SnTiS2Te2 (Imm2) was studied in optPBE-vdW, where its unit cell volume (Z = 4) equals 697.6 Å³.
Within r²SCAN, Ta3Ga2C2 (P63/mmc) is found to have a unit cell volume of 198.5 Å³ and a number of atoms in the cell of 14.
PbBiSbB2O7 (R3) was studied in r²SCAN, where its volume of the unit cell (hexagonal axes, Z = 3) equals 488.0 Å³ and its volume per atom equals 13.55 Å³.
Ba2Ir (P63mc) was studied in PET-OMat-S (machine-learned potential), where its unit-cell volume (Z = 2) equals 262.7 Å³.
zinc blende aluminum phosphide (F-43m) was studied in PBE, where its unit cell volume equals 167.0 Å³, its number of formula units Z equals 4 and its volume per atom equals 20.88 Å³.
Cu2GeSiAs4 (I-42m) was studied in PBEsol, where its volume of the unit cell equals 326.1 Å³, its number of atoms in the cell equals 16 and its volume per atom equals 20.38 Å³.
Nb4VN5 (I4/mmm) was studied in PET-OMat-S (machine-learned potential), where its volume of the unit cell (20 atoms) equals 213.5 Å³.
Ba2AlGa3O8 (P3) was studied in SOGGA11 (remark: doubtful: this method may have relaxed the cell to another structure than the given one), where its unit cell volume (14 atoms) equals 244.7 Å³ and its volume per atom equals 17.48 Å³.
Within PBE, MgZnS2 (Cm) is found to have a volume of the unit cell of 518.9 Å³ and a number of formula units Z of 6.
In4AlSb5 (Imm2) was studied in LDA, where its unit cell volume (20 atoms) equals 652.3 Å³ and its volume per atom equals 32.61 Å³.
Within r2SCAN+rVV10, Cd4SeS3 (Pmn21) is found to have a unit cell volume of 413.4 Å³ and a number of formula units Z of 2.
FeSi-type osmium monosilicide was studied in rVV10, where its unit cell volume equals 112.7 Å³, its number of atoms in the cell equals 8 and its volume per atom equals 14.09 Å³.